DFT results

Ca$_2$GeS$_4$ in No. 4 by HSE06 => calculated min. direct gap 3.53 eV, calculated SOC-corrected band gap 3.53 eV
InMg$_2$Rh$_5$Si$_2$ in No. 127 by r²SCAN => modulus of the indium nuclear quadrupole coupling e²Qq/h 62.7 MHz, max. NQR freq. (In) 10.4 MHz, Si-site V$_{zz}$ -2.48 ×10²¹ V/m², η of the EFG at Si 0.61
Ga$_4$O$_8$Ti in No. 12, T = 300 K by r²SCAN => grain-interior phonon thermal conductivity parallel to a at 100 nm grain size 3.5 W/(m·K), intragrain lattice thermal conductivity along b for a grain size of 100 nm 12 W/(m·K), lattice contribution to the thermal conductivity along c within one grain of size 100 nm 4.5 W/(m·K)
Nb$_5$P$_4$ in No. 87 by r²SCAN => bare Drude plasma energy 2.42 eV, minimum principal-axis bare plasma energy ħω_p,min 2.07 eV, lowest plasmon energy ħω_pl 20.49 eV, solar absorptance of an opaque sample 47 %, visible light transmittance of a 10 nm film 28 %, width of the hyperbolic frequency range 0.00 eV